- InGa$_{7}$Te$_{3}$Se$_{5}$ in P3m1: HSE06+D3 calculated band gap 1.01 eV
- Mo$_{2}$Re$_{2}$S$_{5}$Te$_{3}$ in P3m1: HSE06+D3(BJ) calculated band gap 0.00 eV
- Pd$_{2}$AgSe in Cmcm: r2SCAN calculated band gap 0.00 eV
- Be$_{4}$Si$_{3}$CN$_{8}$ in C2, uniaxial strain ε = -3.6% along [001]: r2SCAN calculated band gap 4.07 eV